Simulation summary

When Ba2Pd4As3P (P-4m2) is calculated with r2SCAN meta-GGA, the reflectivity at 450 nm is 22 %, the reflectivity at 550 nm is 46 %, the reflectivity at 633 nm is 57 % and the reflectivity at 650 nm is 59 %.

We ran r2SCAN meta-GGA on Cr3GeN (Cmcm) and found that its N(E_F) is 0.61 per eV per atom.

When Os3W (P63/mmc) is calculated with r2SCAN meta-GGA, the reflectivity at 450 nm is 54 %, the reflectivity at 550 nm is 50 %, the reflectivity at 633 nm is 50 % and the reflectivity at 650 nm is 51 %.

When B3CMn8 (P422) is calculated with DFT (PBEsol), the formation energy from the elements is -0.36 eV/atom.

We ran r2SCAN meta-GGA on Fe7Zn (Fm-3m) and found that its absorptive part of the interband relative permittivity at 0.5 eV is 173, its absorptive part of the interband relative permittivity at 0.75 eV is 58, its absorptive part of the interband relative permittivity at 1 eV is 30, its absorptive part of the interband relative permittivity at 1.25 eV is 23, its absorptive part of the interband relative permittivity at 1.5 eV is 22 and its absorptive part of the interband relative permittivity at 2 eV is 17.

We ran r²SCAN+rVV10 on C30H34P2S2 (P1) and found that its m*_DOS (electrons) is 9.9 m_0, its effective density of states for electrons at room temperature is 7.9e+20 cm^-3, its gap to the next-higher conduction band is 0.59 eV, its hole effective mass m_h* is 7.9 m_0, its hole density-of-states effective mass is 7.0 m_0 and its hole effective density of states (Nv) at room temperature is 4.6e+20 cm^-3.

When SrAg(SO4)2 (P-1) (at 300 K) is calculated with r2SCAN meta-GGA, the wavenumber below which modes carry 50% of the heat in a polycrystal with 100 nm grains is 59 cm^-1 and the wavenumber below which modes carry 90% of the heat in a polycrystal with 100 nm grains is 179 cm^-1.

When PdPt6Zn (P4/mmm) is calculated with r2SCAN meta-GGA, the formation energy from the elements is -0.21 eV/atom.

We ran r2SCAN meta-GGA on FeIrZr2 (Fm-3m) and found that its reflectivity at 450 nm is 51 %, its reflectivity at 550 nm is 52 %, its reflectivity at 633 nm is 49 % and its reflectivity at 650 nm is 50 %.

We ran r2SCAN meta-GGA on Ge2MgPt4 (P42/mnm) and found that its Pt 5d electron count per atom (filled states) is 9.1, its centroid of the occupied Pt 5d PDOS (E_F = 0) is -3.66 eV, its Ge 4s electron count per atom (filled states) is 1.5, its centroid of the occupied Ge 4s PDOS (E_F = 0) is -10.02 eV, its Ge 4p electron count per atom (filled states) is 3.0 and its centroid of the occupied Ge 4p PDOS (E_F = 0) is -4.92 eV.

We ran r²SCAN+rVV10 on Na3Sc3ZrTe8 (R-3m) and found that its formation energy relative to the convex hull is 13 meV/atom, its cohesive energy per atom is 4.13 eV/atom, its ρ_calc is 4.88 g/cm3 and its formation energy with SOC is -1.318 eV/atom.

When the 2D heterostructure CH/GeSe is calculated with r²SCAN+rVV10 with HSE06 band edges, the conduction band offset (CH relative to GeSe) is 2.03 eV.

When GaOSbSr (P63mc) is calculated with r2SCAN meta-GGA, the F_vib including zero-point energy at 50 K is 36 meV/atom, the F_vib including zero-point energy at 100 K is 31 meV/atom, the F_vib including zero-point energy at 200 K is 12 meV/atom, the F_vib including zero-point energy at 298 K is -17 meV/atom, the F_vib including zero-point energy at 600 K is -150 meV/atom and the F_vib including zero-point energy at 1000 K is -384 meV/atom.

We ran r²SCAN+U on ordered Ba0.25Sr0.75CoO3 (P1) and found that its principal EFG component V_zz at the Ba site is 12.0 ×10²¹ V/m², its η_Q(Ba) is 0.10, its Ba quadrupolar coupling constant C_Q (absolute value) is 68.6 MHz and its maximum barium nuclear quadrupole resonance (NQR) frequency is 34.3 MHz.

When a rock-salt MgO(100)/monoclinic As2Te3(100) junction is calculated with r²SCAN+rVV10, the ideal work of separation is 0.224 J/m², the shortest distance across the interface is 3.33 angstrom and the interface dipole potential is -0.199 eV.

When CsEuS2 (P63/mmc) is calculated with r²SCAN+rVV10, the site-resolved magnetic moment (Eu) is 6.32 μ_B and the site-resolved magnetic moment (S) is -0.18 μ_B.

We ran r2SCAN meta-GGA on Sc2S3 (R-3) (at 600 K) and found that its wavenumber below which modes carry 50% of the heat in a polycrystal with 100 nm grains is 78 cm^-1 and its wavenumber below which modes carry 90% of the heat in a polycrystal with 100 nm grains is 210 cm^-1.

We ran HSE06 hybrid DFT on Ba3IrO6Sc (R-3c) and found that its calculated energy band gap is 3.55 eV.

When hole carriers in HORb (Cmc21) is calculated with HSE06 with spin–orbit coupling, the Seebeck coefficient at 900 K and a carrier concentration of 1e+18 cm⁻³ is 856 μV/K, the Seebeck coefficient at 900 K and a carrier concentration of 1e+19 cm⁻³ is 658 μV/K, the Seebeck coefficient at 900 K and a carrier concentration of 1e+20 cm⁻³ is 460 μV/K and the Seebeck coefficient at 900 K and a carrier concentration of 1e+21 cm⁻³ is 271 μV/K.

We ran r²SCAN+U on Mg2O8V3 (C2/m) (at 600 K) and found that its phonon thermal conductivity along the a axis is 3.0 W/m-K, its phonon thermal conductivity along b is 3.5 W/m-K and its κ_ph ∥ c is 4.6 W/m-K.

We ran r2SCAN meta-GGA on the (010) surface of Cs3TlSc2Te6 (C2/c) and found that its surface energy per unit area is 0.08 J/m².

We ran HSE06 hybrid DFT on FeNb3Zr2 (R-3m) and found that its mean density of states in a window of roughly ±0.4 eV centred on E_F is 0.625 states/eV per atom.

When IrRhSr2Zn4 (Amm2) (+3.38% shear strain between [001] and [100]) is calculated with r2SCAN meta-GGA, the mean density of states in a window of roughly ±0.2 eV centred on E_F is 0.479 states/eV per atom, the E(ε) − E(0) is 1.187 meV/atom and the shear stress σ_s is 0.530 GPa.

When a hexagonal MoTe2(0001)/cubic BAs(111)B junction is calculated with r²SCAN+rVV10, the ideal work of separation is 0.31 J/m² and the shortest distance across the interface is 3.52 angstrom.

We ran r2SCAN meta-GGA on InZn13 (Fm-3c) and found that its calculated energy band gap is 0.00 eV.

When the Mössbauer signal from 121Sb nuclei in BiPd5Sb (P4/mmm) is calculated with r2SCAN meta-GGA, the Sb IS vs. InSb is 1.98 mm/s, the antimony nuclear quadrupole coupling e²Qq is -0.79 mm/s, the principal EFG component V_zz at the Sb site is 1.81 ×10²¹ V/m² and the η_Q(Sb) is 0.00.

We ran HSE06+MBD-FI on Nb3Se2 (I4/mmm) (scheme: MBD-FI, parts: layers) and found that its HSE06 exfoliation energy per unit area with many-body dispersion (MBD-FI) is 34.5 meV/Å^2.

When FeO7SbY2 (Imma) is calculated with r²SCAN+U shifted to the HSE06 gap, the refractive index n (λ → ∞) is 2.01, the electronic dielectric constant is 4.05, the index of refraction at 589 nm is 2.06, the long-wavelength birefringence is 0.061, the birefringence (λ = 589 nm) is 0.077 and the Abbe number is 27.

When the (100) surface of Na5HCl4 (I4/mmm) (3.9 Å film) is calculated with HSE06 hybrid DFT, the calculated lowest direct band-gap energy E_dir is 5.036 eV.

When S4Ti3 (P63/m) is calculated with r2SCAN meta-GGA, the absorptive part of the interband relative permittivity at 3 eV is 4.8 and the absorptive part of the interband relative permittivity at 5 eV is 6.7.

We ran r²SCAN with spin–orbit coupling on BBa3O3Sb (P63/mmc) and found that its intrinsic Seebeck coefficient along the a axis at 900 K is -670 μV/K.

We ran r²SCAN+rVV10 on AsSZr (Immm) and found that its elastic shear modulus is 72 GPa and its elastic modulus (E) is 178 GPa.